r2SCAN+rVV10 gives non-crystalline (Ta2O5)0.562(SiO2)0.438 (remark: a learned potential made the glass; this method failed its lab check; its conductivities tend to be low) a Allen-Feldman thermal conductivity (600 K) of 0.726 W/(m K). r2SCAN+rVV10 gives non-crystalline (Al2O3)0.336(B2O3)0.303(MgO)0.361 (remark: a learned potential made the glass; this method failed its lab check; its conductivities tend to be low) a Allen-Feldman thermal conductivity (600 K) of 1.26 W/(m K).